Calculated properties

hexagonal Mg(SH)Cl in P6<sub>3</sub>mc, #186 was studied in r2SCAN+rVV10, where its unit cell volume equals 148.3 Å³ and its number of formula units Z equals 2.
monoclinic Er<sub>4</sub>Ni<sub>2</sub>InGe<sub>4</sub> in C2/m, #12 was studied in r²SCAN, where its unit-cell volume equals 422.0 Å³, its number of formula units Z equals 2 and its volume per atom equals 19.18 Å³.
Within PET-OMAD-S (machine-learned potential), CuInBi in P63mc is found to have a volume of the unit cell (Z = 2) of 139.3 Å³.
tetragonal CrNi<sub>6</sub>Cu in P4/mmm, #123 was studied in r²SCAN, where its unit-cell volume (8 atoms) equals 86.48 Å³.
rhombohedral GeBiSbSe<sub>4</sub> in R3m, #160 was studied in rev-vdW-DF2, where its volume of the conventional unit cell (hexagonal axes, 21 atoms) equals 531.9 Å³.
Within r2SCAN+rVV10, La2SbO in P4/nmm is found to have a unit-cell volume (8 atoms) of 205.3 Å³.
Within vdW-DF, tetragonal TiNbRu<sub>4</sub>Al<sub>2</sub> in P4/mmm, #123 is found to have a unit cell volume of 119.9 Å³ and a number of formula units Z of 1.
rhombohedral ZrTa<sub>2</sub>SnC<sub>2</sub> in R-3m, #166 was studied in r²SCAN, where its conventional cell volume (hexagonal axes) equals 1102 Å³ and its number of atoms in the cell equals 72.